Computed values

| formula | symmetry | method | remark | result |
|---|---|---|---|---|
| RbIr4Al3Sn | P4/nmm | r2SCAN+rVV10 | - | cell volume V 332.1 Å³; number of atoms in the cell 18 |
| TlHoSe₂ | R3̄m, rhombohedral | r2SCAN+rVV10 | - | volume of the conventional unit cell (hexagonal axes, Z = 3) 337.6 Å³ |
| pyrochlore silver metaantimonate | - | r2SCANh | - | unit cell volume 1078 Å³; number of atoms in the cell 80; volume per atom 13.48 Å³ |
| MgHfCoGa | F4̄3m, cubic | DFT (PBEsol) | - | volume of the unit cell 247.8 Å³; number of atoms in the cell 16; volume per atom 15.49 Å³ |
| HfPtSSe₃ | Pm, monoclinic | rev-vdW-DF2 | - | conventional cell volume 266.6 Å³; number of formula units Z 2 |
| B2 zirconium cobalt | - | rev-vdW-DF2 | - | volume of the conventional unit cell 31.64 Å³; number of formula units Z 1; volume per atom 15.82 Å³ |
| Hf₃Ti₂Rh₃ | P6₃/mcm, hexagonal | DFT (r2SCAN) | - | unit cell volume (16 atoms) 278.1 Å³ |
| Mg₂Be₂ZnTe₅ | R3m, rhombohedral | DFT (PBEsol) | - | unit cell volume (hexagonal axes) 669.0 Å³; number of atoms in the cell 30 |
| BaPd₃Sb | Imma, orthorhombic | DFT (r2SCAN) | - | conventional cell volume 481.0 Å³; number of atoms in the cell 20 |
| Ga3AlPN3 | Pm | hybrid DFT (HSE06) | - | cell volume (Z = 1) 104.6 Å³ |
| LiPtAl2 | Fm-3m | DFT (PBE) | - | volume of the conventional unit cell 225.8 Å³; number of atoms in the cell 16; volume per atom 14.11 Å³ |
| Cu2CrCl6 | R3 | rev-vdW-DF2 | doubtful | conventional cell volume (hexagonal axes, 27 atoms) 566.4 Å³; volume per atom 20.98 Å³ |
| C15 HfW₂ | - | DFT (r2SCAN) | - | conventional cell volume 436.6 Å³; number of atoms in the cell 24 |
| GdZnPb | P63/mmc | SevenNet-l3i5 (machine-learned potential) | doubtful: it relaxed to a cell whose proportions differ from the given one's by over 8% | cell volume V (Z = 2) 150.5 Å³ |
| hydridosilsesquioxane | P6mm, hexagonal | DFT (r2SCAN) | - | unit-cell volume 115.4 Å³; number of atoms in the cell 7; volume per atom 16.49 Å³ |
| chalcopyrite CuAlS2 | I-42d | DFT (PBEsol) | - | volume of the unit cell 289.3 Å³; number of atoms in the cell 16 |